{"formula": "BiTeS", "sg": "C2/m", "case": "biaxial ε∥ = +1%, (001) plane", "xc": "hybrid DFT (HSE06)", "theoretical electronic band gap [eV]": 0.0}
{"formula": "ordered Mg₀.₂₅Hg₀.₇₅Se", "sg": "P-43m", "case": "substitutional Tc impurity at the Hg site", "xc": "the study of a defect (r2SCAN+rVV10, against HSE06's band edges)", "ΔHf of the defect at EF = E_VBM + Eg/2 in its most favorable growth limit [eV]": 1.70}
{"formula": "CaLa₂GeO₆", "sg": "R-3", "xc": "DFT (r2SCAN)", "Fröhlich α (electrons)": 5.61, "αh": 3.73, "h⁺ polaron binding energy [meV]": 237, "effective mass of the hole polaron [m₀]": 3.9, "average LO phonon energy [meV]": 60}
{"formula": "ScCd₇", "sg": "Cmcm", "xc": "DFT (r2SCAN)", "imaginary part of the interband dielectric function at 3 eV": 16, "imaginary part of the interband dielectric function at 5 eV": 2.3}
{"formula": "InRuO4", "sg": "P21/c", "xc": "DFT (r2SCAN)", "electron effective mass m* along a direction tilted 11° from the reciprocal axis a* [m₀]": 0.93, "electron effective mass along the b axis [m₀]": 4.5, "electron effective mass me* at 11° from c [m₀]": 8.6}
{"formula": "Ca₅Bi₂Sb₂", "sg": "Cmce", "xc": "r2SCAN+rVV10", "nearest-neighbour Sb–Sb distance [Å]": 2.90, "Ca–Bi nearest-neighbor distance [Å]": 3.21}
{"formula": "LaYO₃", "sg": "Imma", "case": "hole carriers", "xc": "HSE06 with spin–orbit coupling", "maximum PF/τ at room temperature [×10¹⁰ W/(m K² s)]": 8.2, "maximum PF/τ at 600 K [×10¹⁰ W/(m K² s)]": 23, "maximum PF/τ at 900 K [×10¹⁰ W/(m K² s)]": 32}
{"formula": "Al₂(SeO₄)₃", "sg": "R-3", "case": "temp. 600 K", "xc": "DFT (r2SCAN)", "median mean free path Λ of thermal energy carriers [nm]": 7.1, "median heat-carrier speed [km/s]": 2.8, "median relaxation time of heat-carrying phonons [ps]": 2.1}
{"formula": "Ba₃Zn₄Ga₂", "sg": "C2/m", "xc": "DFT (r2SCAN)", "Zn–Ga nearest-neighbor distance [Å]": 2.54, "Ba–Ga nearest-neighbor distance [Å]": 3.55, "Ba–Zn nearest-neighbor distance [Å]": 3.57}
{"formula": "Bi₂MoO₄(TeO₃)₂", "sg": "C2/c", "xc": "r2SCAN+rVV10 shifted to the HSE06 gap", "absorption threshold for vertical transitions at α = 1 μm⁻¹ [eV]": 3.50, "theoretical absorption onset relative to the band gap [eV]": 0.09, "absorption threshold for vertical transitions at α = 10 μm⁻¹ [eV]": 3.97, "589 nm absorption coefficient due to k-conserving transitions [per μm]": 0.00, "ideal PCE at 0.5 μm absorber thickness (direct transitions only) [%]": 1.2}
{"formula": "ordered Mg₀.₅Zn₀.₅S₀.₇₅Se₀.₂₅", "sg": "P3m1", "case": "uniaxially strained by -1% along [11-20]", "xc": "r2SCAN+D4", "theoretical electronic band gap [eV]": 2.4}
{"formula": "CuSn(BO₃)₂", "sg": "P-1", "xc": "DFT (r2SCAN)", "magnitude of the spin contribution to the copper magnetic moment in the presence of SOC [μ_B]": 0.73}